Calculated properties

| Formula | Space group | Functional | Remark | Magnetic moment [μB/formula unit] |
|---|---|---|---|---|
| ZnGa₂Ge₃Te₂ | C2, #5 | r2SCAN meta-GGA | - | 0.00 |
| Ni₅SiSe₂ | I4/mmm, #139 | r2SCAN+rVV10 | - | 0.00 |
| Y₂ScIrO₆ | P2₁/c, #14 | r2SCAN meta-GGA | - | 0.00 |
| Li₄Sr₃Si₂N₆ | C2/m, #12 | r2SCAN+rVV10 | - | 0.00 |
| Ba₂ScNpSe₆ | P2₁/c, #14 | r2SCAN+rVV10 | - | 0.00 |
| ScCr₃As₃ | P6₃/mmc, #194 | r2SCAN+rVV10 | the magnetic order is undecided | 3.52 |
| AgInTeS | I2₁2₁2₁, #24 | r2SCAN meta-GGA | - | 0.00 |
| Gd₄Ga₂O | I4/mmm, #139 | r2SCAN meta-GGA | - | 0.33 |
| Cr₂GeO₄F₂ | Pnma, #62 | vdW-DF-C09 | not the ground state | 6.00 |
| SrCo₄B₄ | P4₂/n, #86 | r2SCAN meta-GGA | - | 2.00 |
| Cu₂Sc₃GaO₈ | R3̄m, #166 | WC | another spin order may be lower | 1.84 |
| Sc₆NiCu | I4/mmm, #139 | r2SCAN meta-GGA | - | 0.00 |
| Li₃Ca₂ZnN₃ | P6̄m2, #187 | r2SCAN meta-GGA | - | 0.00 |
| Ti₂CuPdAl₂ | C2/m, #12 | DFT (PBEsol) | another spin order may be lower | 1.90 |
| Cu₃In₃O₈ | P2₁/c, #14 | r2SCAN meta-GGA | - | 0.00 |
| Y₂O₂(O₂) | P2₁/c, #14 | r2SCAN+rVV10 | - | 0.00 |
| ZnAl₂O₄ spinel | - | HSE06 hybrid DFT | - | 0.00 |
| CaMnFeSi₂ | I4̄m2, #119 | r2SCAN meta-GGA | - | 0.00 |
| O'3-NaNiO2 | C2/m | DFT (PBEsol) | in its own antiferromagnetic order | 0.00 |
| NbW₄Si₁₀ | I4/mmm, #139 | r2SCAN meta-GGA | - | 0.00 |
| ZrTiZn4 | F-43m | r2SCAN meta-GGA | - | 2.5 |
| FeBr₃ | R3̄, #148 | r2SCAN+rVV10+SOC | - | 0.00 |
| CdNiCrO4 | Imma | r2SCAN meta-GGA | - | 4.00 |
| KNiSb | Pnma, #62 | r2SCAN meta-GGA | - | 0.00 |